Calculated properties

[r2SCAN+U+rVV10] scacchite (MnCl2) in R-3m: magnitude of the Cl quadrupole coupling constant = 4.60 MHz, highest nuclear quadrupole resonance frequency of chlorine = 2.30 MHz
[DFT-r2SCAN] Sc2HfNb3N6 in C2/m: magnitude of the Hf quadrupole coupling constant = 473 MHz, highest nuclear quadrupole resonance frequency of hafnium = 99.5 MHz